When W6Ge (P4/nmm) is calculated with PET-MAD, harmonic, on a structure that the potential relaxed and DFT didn't, the ω_upper/ω_lower of the lowest phonon gap (MLIP, 1 if none) is 1, the zero-point energy from a machine-learned potential is 28.4 meV per atom and the harmonic lattice entropy at 298 K from ML force field phonons is 239.4 J/(mol K). We ran PBEsol+DMFT on Co3Al2B2 (Cmmm) and found that its electronic specific heat coefficient is 13.517 mJ/(mol K²). When Co4 Cu3 Ru1 (Pmmm) is calculated with PBEsol+DMFT, the electronic specific heat coefficient is 80.72 mJ/(mol K²). We ran r2SCAN on Cu1 N1 Ni2 Rh1 (P4/mmm) and found that its formation energy relative to the convex hull is 75 meV per atom, its cohesive energy (E_coh) is 4.62 eV atom⁻¹, its density of states at the Fermi energy is 0.84 per eV per atom, its Sommerfeld parameter γ from the bare DOS at EF is 9.90 mJ/(mol K²) and its mass density is 9.02 g/cm^3. When Ba2 Ca1 O6 Ru1 (I4/m) is calculated with PBEsol+DMFT (remark: not the ground state), the electronic specific heat coefficient is 52.84 mJ/(mol K²). When PtAl co-doped with Pd (2 of 12 Pt sites) and Ga (6 of 12 Al sites) is calculated with r2SCAN, the volume change relative to the constituent elements is -10.6 %, the formation energy is -0.890 eV/atom and the energy with respect to the most stable combination of other phases is 0.00053 eV/atom. When Ca1 Ni1 Si1 (C2/m) is calculated with r2SCAN, the formation energy relative to the convex hull is 56 meV per atom, the cohesive energy (E_coh) is 4.34 eV atom⁻¹, the density of states at the Fermi energy is 0.51 per eV per atom, the Sommerfeld parameter γ from the bare DOS at EF is 3.63 mJ/(mol K²) and the mass density is 3.73 g/cm^3. When C54-TiSi2 is calculated with ab initio molecular dynamics (r2SCAN, at a learned potential's melting point), the latent heat of fusion (AIMD) is 99.9 kJ/mol, the solid-to-liquid volumetric change at the melting point is 10.5 %, the solid-phase volume Vs at the calculated Tm (AIMD) is 15.07 Å3/atom, the AIMD liquid density at the calculated melting point is 3.46 g/cm^3, the average atomic diffusion coefficient in the melt at the calculated melting point (AIMD) is 3.1 10⁻⁵ cm²/s and the electronic DOS at EF of the melt from ab initio molecular dynamics at the calculated melting temperature is 0.63 per eV and atom. We ran r2SCAN on Pt2AuGe4 (C2/m) and found that its formation energy relative to the convex hull is 60 meV per atom, its cohesive energy (E_coh) is 4.56 eV atom⁻¹, its density of states at the Fermi energy is 0.29 per eV per atom, its Sommerfeld parameter γ from the bare DOS at EF is 4.76 mJ/(mol K²), its mass density is 11.28 g/cm^3 and its DFT+SOC formation energy is -0.223 eV atom⁻¹. We ran r2SCAN on Ba1 Mg17 Y1 (R3m) and found that its formation energy relative to the convex hull is 15 meV per atom, its cohesive energy (E_coh) is 1.90 eV atom⁻¹, its density of states at the Fermi energy is 0.48 per eV per atom, its Sommerfeld parameter γ from the bare DOS at EF is 21.3 mJ/(mol K²) and its mass density is 2.22 g/cm^3. We ran r2SCAN on Sc4SiAsS2 (P2/m) and found that its formation energy relative to the convex hull is 26 meV per atom, its cohesive energy (E_coh) is 5.36 eV atom⁻¹, its density of states at the Fermi energy is 0.23 per eV per atom, its Sommerfeld parameter γ from the bare DOS at EF is 4.40 mJ/(mol K²) and its mass density is 3.75 g/cm^3. When Ag2 O3 Si1 (P2_12_12_1) is calculated with r2SCAN, the 50 K vibrational entropy is 23.4 J/(mol K), the 100 K vibrational entropy is 57.0 J/(mol K), the 200 K vibrational entropy is 111.6 J/(mol K), the 298 K vibrational entropy is 153.0 J/(mol K), the 600 K vibrational entropy is 240.6 J/(mol K) and the 1000 K vibrational entropy is 312.0 J/(mol K). Experiment gives it a standard entropy of 177.49 J/(mol K).